Calculated properties

Formula	Symmetry	Functional	Remark	Magnetic moment [μB/formula unit]
Na3Mn4O8	C2/m	GGA-PBE	-	1.00
Al₂Co	No. 164	r²SCAN	other calculations of this phase find no net moment	0.85
BiGa₂P	No. 122	r2SCAN+rVV10	-	0.00
VMo₂HfO₈	No. 21	r²SCAN	not the ground state	4.99
Al₈Ga₂As₅P₅	No. 5	HSE	-	0.00
AlFe₃V₂	No. 65	r²SCAN	-	0.00
CuAlO₅P	No. 12	r²SCAN	-	0.00
Cu2CdGeTeS3	Cm	HSE	-	0.00
AlB2-type Ni₂Th	-	r²SCAN	-	0.00
Sn₂Co₃Sb	No. 123	PBEsol+SOC	another spin order may be lower	1.76
Pa₂CrO₇	No. 166	r²SCAN	-	2.0
Hf₄Bi₄BaRb₆O₁₈	No. 10	GGA-PBEsol	-	0.00
Co₃Fe₂Si	No. 164	GGA-PBEsol	-	9.49
CsC₇Bi₃	No. 174	r2SCAN+rVV10	-	0.00
VSbO4	I41/amd	r²SCAN	-	0.00
Al₄Sb₂Te₂Se	No. 36	r2SCAN+rVV10	-	0.00
zirconium thallium carbide MAX phase	-	r2SCAN+rVV10	-	0.00
YRuZn4	F-43m	r²SCAN	-	0.32
SnCaSe₂	No. 123	r2SCAN+rVV10	-	0.00
Mn₄ScO₈	No. 186	r²SCAN	another spin order may be lower	15.00
TaTiHf₂O₈	No. 12	r²SCAN	another spin order may be lower	1.00
AuNbTa	No. 129	GGA-PBEsol	-	0.00
Ti4MgZnS8	F-43m	GGA-PBEsol	doubtful	0.07
Hf₂S₅	No. 2	r2SCAN+rVV10	-	0.00